Ba2YCu3O7 (Pmmm) by r2SCAN meta-GGA → isochoric heat capacity (50 K) 55 J/(mol K), isochoric heat capacity (100 K) 138 J/(mol K), isochoric heat capacity (200 K) 235 J/(mol K), isochoric heat capacity (298 K) 276 J/(mol K), isochoric heat capacity (600 K) 311 J/(mol K), isochoric heat capacity (1000 K) 318 J/(mol K); vs experimental value: heat capacity 290 J/(mol K) (298 K, approximate value, nominal oxygen content)
Cu3ScO6 (Cmmm) by r2SCAN meta-GGA → isochoric heat capacity (50 K) 18 J/(mol K), isochoric heat capacity (100 K) 64 J/(mol K), isochoric heat capacity (200 K) 145 J/(mol K), isochoric heat capacity (298 K) 188 J/(mol K), isochoric heat capacity (600 K) 231 J/(mol K), isochoric heat capacity (1000 K) 242 J/(mol K)
CoSrOSe (P6₃mc) by r2SCAN meta-GGA → isochoric heat capacity (50 K) 26.8 J/(mol K), isochoric heat capacity (100 K) 56.0 J/(mol K), isochoric heat capacity (200 K) 80.8 J/(mol K), isochoric heat capacity (298 K) 89.6 J/(mol K), isochoric heat capacity (600 K) 96.8 J/(mol K), isochoric heat capacity (1000 K) 98.8 J/(mol K)
Cu2CrTe4 (I-42m) by r2SCAN+rVV10 → isochoric heat capacity (50 K) 79.1 J/(mol K), isochoric heat capacity (100 K) 127.4 J/(mol K), isochoric heat capacity (200 K) 158.9 J/(mol K), isochoric heat capacity (298 K) 167.3 J/(mol K), isochoric heat capacity (600 K) 172.9 J/(mol K), isochoric heat capacity (1000 K) 173.6 J/(mol K)
CaVTeO6 (P-31c) by r2SCAN meta-GGA → isochoric heat capacity (50 K) 22.5 J/(mol K), isochoric heat capacity (100 K) 63.0 J/(mol K), isochoric heat capacity (200 K) 126.9 J/(mol K), isochoric heat capacity (298 K) 164.7 J/(mol K), isochoric heat capacity (600 K) 206.1 J/(mol K), isochoric heat capacity (1000 K) 217.8 J/(mol K)
Cs₃N₄H₁₂F₃ (I-43d) by r2SCAN meta-GGA → isochoric heat capacity (50 K) 106 J/(mol K), isochoric heat capacity (100 K) 185 J/(mol K), isochoric heat capacity (200 K) 257 J/(mol K), isochoric heat capacity (298 K) 297 J/(mol K), isochoric heat capacity (600 K) 370 J/(mol K), isochoric heat capacity (1000 K) 429 J/(mol K)
LiBF₄ (P3₁21) by r2SCAN meta-GGA → isochoric heat capacity (50 K) 31.8 J/(mol K), isochoric heat capacity (100 K) 49.2 J/(mol K), isochoric heat capacity (200 K) 79.8 J/(mol K), isochoric heat capacity (298 K) 101.4 J/(mol K), isochoric heat capacity (600 K) 130.8 J/(mol K), isochoric heat capacity (1000 K) 142.2 J/(mol K)
VB₂O₄ (C2/c) by r2SCAN+U → isochoric heat capacity (50 K) 2.8 J/(mol K), isochoric heat capacity (100 K) 19.6 J/(mol K), isochoric heat capacity (200 K) 60.2 J/(mol K), isochoric heat capacity (298 K) 92.4 J/(mol K), isochoric heat capacity (600 K) 142.8 J/(mol K), isochoric heat capacity (1000 K) 161.7 J/(mol K)